Calculated properties

Calculations on CaScO(AsO4) (C2/c) with DFT-r2SCAN yield a volume per atom of 13.0 Å³ per atom.
With DFT-r2SCAN, we obtain for double perovskite RuTbSr2O6 (T = 300 K) a third- to second-order force ratio F3/F2 in percent at classical thermal displacements of 15, a percentage share of four-phonon interactions in the scattering of heat-conducting phonons of 10 and a percentage of κ_lat carried by phonon coherences of 13.
Calculations on Tl2H2I3Br (Fmm2, orthorhombic) ((001) plane strained biaxially by +1%, remaining dimensions unchanged) with DFT-r2SCAN yield a lowest zone-center optical phonon frequency (negative if imaginary) of 17.29 1/cm.
Calculations on iron(II,III) oxide (Fe3O4) (Cmcm, orthorhombic) with r2SCAN+U yield a F_vib including zero-point energy at 50 K of 61 meV/atom, a F_vib including zero-point energy at 100 K of 60 meV/atom, a F_vib including zero-point energy at 200 K of 52 meV/atom, a F_vib including zero-point energy at 298 K of 35 meV/atom, a F_vib including zero-point energy at 600 K of -52 meV/atom and a F_vib including zero-point energy at 1000 K of -223 meV/atom.
Calculations on a neutral magnesium vacancy defect (VMg) in Mg3TeSe2 (Cc, monoclinic) with r2SCAN+rVV10 yield a change in net magnetic moment per vacancy of 0.00 μ_B.
With SevenNet-0 (machine-learned potential), we obtain for SrCsCO3F (P-6m2, hexagonal) (-0.75% biaxial strain parallel to (11-20)) a volume per atom of 18.1 Å³ per atom.
Calculations on GaNi15Sb4 (P4/mmm, tetragonal) with DFT-r2SCAN yield a calculated Eg of 0.00 eV.
Calculations on amorphous Al62P25Na13 oxide with r2SCAN+rVV10 (remark: a learned potential made the glass) yield a clamped-ion relative permittivity of 2.43 and a total static dielectric constant of 6.25.
With DFT-r2SCAN, we obtain for the FeCu2SiS4(120) surface (Pmn2_1, orthorhombic) (CuS termination above SiS and CuS) an offset of occupied surface levels above the VB edge of 0.12 eV, an onset of empty surface states below the bulk CB edge of 0.46 eV and a direction-averaged surface stress (tensile positive) of 0.2 N/m.
With DFT-PBEsol, we obtain for GaPt5P (P4/mmm, tetragonal) (using the Pt5SnP cell parameters) a density of states within about 0.2 eV of the Fermi energy of 0.189 states/eV per atom.
Calculations on Co3CrAs4 (Pm, monoclinic) with DFT-r2SCAN yield a 3d-projected local density of states at the Fermi level per eV per chromium atom of 0.42, a 3d-projected local density of states at the Fermi level per eV per cobalt atom of 0.56, a 4s-projected local density of states at the Fermi level per eV per arsenic atom of 0.027 and a 4p-projected local density of states at the Fermi level per eV per arsenic atom of 0.19.
Calculations on β-cadmium orthotellurate with a fit to the RPA's screening (on r2SCAN's bands) yield a reciprocal screening length of 1.40 Å⁻¹.
With DFT-r2SCAN, we obtain for CaTi4(PO4)6 (R-3) a formation energy of -2.85 eV atom⁻¹.
With r2SCAN+rVV10, we obtain for Fm-3m Cu(100) on Fm-3m LiCl(100) a minimum interfacial distance of 2.68 Å and an interface dipole (ID) of 1.18 eV.
With DFT-PBEsol, we obtain for AlZrSc2C (P4/mmm, tetragonal) a bulk modulus of 120 GPa.
With r2SCAN+rVV10 with HSE06 band edges, we obtain for a fluorine-for-tellurium substitution (FTe) in SnHgCu2Te4 (I-42m, tetragonal) (remark: further charges may be stable) an E(+/-) - E_VBM of 0.34 eV and an E_CBM - E(+/-) of 0.04 eV.
With r2SCAN with HSE06 band edges, we obtain for Cu on Ge's site in SrCu2GeSe4 (Ama2) an unpaired electron count at charge 0 of 1, an unpaired electron count at charge -1 of 2, an unpaired electron count at charge -2 of 1 and an unpaired electron count at charge -3 of 0.00.
Calculations on crystalline Ti3Os in contact with a-HfO2, interfacial oxygen 7 nm⁻² with DFT-r2SCAN (remark: a learned potential made the glass; this method failed its lab check) yield an effective metal work function of 3.874 eV.
Calculations on the C2/m Ga2O3 (100)/I4/mcm KN3 (001) interface with r2SCAN+rVV10 with HSE06 band edges yield a valence band lineup (film measured from the substrate) of -0.31 eV and a conduction band lineup (film measured from the substrate) of -1.66 eV.
Calculations on La on Ca's site in Ca2TiO4 (Pnma) (site 4c at 0.22 0.25 0.49) with DFT-HSE06 (remark: further charges may be stable) yield an E(+/0) - E_VBM of 5.08 eV and a donor ionization energy (+/0) of 0.75 eV.
With DFT-r2SCAN, we obtain for MgMnAu4 (P4/mmm) a volume per atom of 17.2 Å³ per atom.
With r2SCANh, we obtain for MgZnO2 (P3m1) a magnetization M of 0.00 μ_B/atom.
Calculations on CaSr2SbO6 (P2_1/c, monoclinic) (element: O) with r2SCAN, with a core hole yield an average O 1s binding energy (core-hole method) of 526.65 eV and a span of 1s XPS binding energies over all oxygen sites of 0.07 eV.
Calculations on TaScN2 (P6_3/mmc, hexagonal) with DFT-PBEsol yield a density of states within about 0.2 eV of the Fermi energy of 0.025 states/eV per atom.
With HSE06 with spin–orbit coupling, we obtain for electrons in Y2SeS2 (Immm) a thermoelectric power at 900 K and a carrier density of 1e+18 cm⁻³ of -592 μV K⁻¹, a thermoelectric power at 900 K and a carrier density of 1e+19 cm⁻³ of -396 μV K⁻¹, a thermoelectric power at 900 K and a carrier density of 1e+20 cm⁻³ of -214 μV K⁻¹ and a thermoelectric power at 900 K and a carrier density of 1e+21 cm⁻³ of -105 μV K⁻¹.
With r2SCAN+rVV10, we obtain for PdLaSb (P6_3/mmc, hexagonal) (remark: metallic, and in good metals electrons carry most of the heat) a B/G of 2.48, a P-wave velocity VP of 4.11 km/s, a transverse speed of sound of 2.11 km/s, an average speed of sound of 2.36 km/s, a Debye temperature TD of 240 K and a minimum phonon thermal conductivity of 0.54 W/m-K.
With DFT-r2SCAN, we obtain for Sn4Fe (I4/mmm, tetragonal) a bulk modulus of 62 GPa.
With r2SCAN+rVV10 with HSE06 band edges, we obtain for the P-3m1 Mg3Sb2 (0001)/Fm-3m PoO2 (111) interface a valence band lineup (film measured from the substrate) of 1.95 eV.
Calculations on a lithium-for-gold substitution (LiAu) (10-fold site) in SnCuAu2 (R3m, rhombohedral) (on 1 of 16 sublattice sites) with DFT-PBEsol yield a density of states within about 0.4 eV of the Fermi energy of 0.325 states/eV per atom.
Calculations on Zn2Hg2BeSe5 (I-4m2, tetragonal) with DFT-r2SCAN yield a lowest zone-center optical phonon frequency (negative if imaginary) of 22.00 1/cm.
With DFT-r2SCAN, we obtain for thallium hexafluorophosphate (TlPF6) (R-3m, rhombohedral) (-0.8% biaxial strain parallel to (0001)) a lowest zone-center optical phonon frequency (negative if imaginary) of -46.63 1/cm, an average ε∞ of 2.241, a n_avg (long-wavelength limit, mean over directions) of 1.497 and a birefringence (ne − no) of 0.024.
With DFT-r2SCAN, we obtain for SnAg2Mg (P4/mmm, tetragonal) a width of the hyperbolic region of 0.00 eV and an avg. Im ε_inter for λ from 800 to 2500 nm of 27.